Calculated properties

With HSE06, we obtain for Al5P3Se3 (No. 25) a magnetic moment of 0.00 μB per formula unit.

With r2SCAN, we obtain for LiGdHfO4 (No. 13) a magnetic moment of 0.00 μB per formula unit.

With HSEsol, we obtain for MgHgTe2 (No. 160) a magnetic moment of 0.00 μB per formula unit.

Calculations on Cu2BeO3 (No. 36) with r²SCAN+U yield a magnetic moment of 0.00 μB per formula unit.

With r²SCAN+rVV10, we obtain for LiSrN (No. 131) a magnetic moment of 0.00 μB per formula unit.

Calculations on NaPbP (No. 160) with r2SCAN yield a magnetic moment of 0.00 μB per formula unit.

Calculations on KCoO2 (No. 129) with B3LYP (remark: not the ground state) yield a magnetic moment of 4.0 μB per formula unit.

With r2SCAN, we obtain for Ca3Ni4Sn4 (No. 217) a magnetic moment of 1.46 μB per formula unit.

Calculations on Rb2BeC17 (No. 189) with r²SCAN+rVV10 yield a magnetic moment of 0.00 μB per formula unit.

Calculations on LaCo2Sn2B (P4/mmm) with AM05 (remark: another spin order may be lower) yield a magnetic moment of 1.79 μB per formula unit.

With r²SCAN+rVV10, we obtain for Ni5Pt4 (No. 139) a magnetic moment of 5.87 μB per formula unit.

Calculations on Mg5Zn2O7 (No. 36) with HSE06 yield a magnetic moment of 0.00 μB per formula unit.

Calculations on C1b MnPtSn with PBEsol yield a magnetic moment of 3.53 μB per formula unit.

With rev-vdW-DF2, we obtain for MnSe (No. 129) (remark: other calculations of this phase find no net moment) a magnetic moment of 1.36 μB per formula unit.

Calculations on La2TiFeO6 (No. 148) with PBE (remark: another spin order may be lower) yield a magnetic moment of 4.0 μB per formula unit.

Calculations on MgFe2As2 (Pmma) with r2SCAN yield a magnetic moment of 0.00 μB per formula unit.

With r2SCAN, we obtain for BaYCo4O7 (Cmc21) (remark: other calculations of this phase find no net moment) a magnetic moment of 0.86 μB per formula unit.

With r2SCAN, we obtain for CaH (No. 225) a magnetic moment of 0.00 μB per formula unit.

With r2SCAN, we obtain for VMn8Si2B9 (No. 63) (remark: the magnetic order is undecided) a magnetic moment of 0.00 μB per formula unit.

Calculations on Li4Ni3Ti3Nb2O16 (No. 1) with r²SCAN+U yield a magnetic moment of 0.00 μB per formula unit.

Calculations on Au2InGa2 (No. 194) with r2SCAN yield a magnetic moment of 0.00 μB per formula unit.

With r2SCAN, we obtain for SrZr2O5 (No. 65) a magnetic moment of 0.00 μB per formula unit.

Calculations on TiCrO3 (R3c) with LDA yield a magnetic moment of 1.98 μB per formula unit.

With HSE06, we obtain for Cd2HfO4 (No. 55) a magnetic moment of 0.00 μB per formula unit.